Simulation summary

## Ni3CoMn4 (space group Fmm2)
SevenNet-l3i5 (machine-learned potential) results
conventional cell volume (32 atoms): 354.4 Å³